Q: What does r²SCAN with spin–orbit coupling give for Ti4MoCo3 (space group P4/mmm)?
A: The spin magnetisation is 0.21 T.